DFT results

At the MACE-MPA-0 (machine-learned potential) level, NbRhCu4 (F-43m) shows an average volume per atom of 13.0 Å3/atom.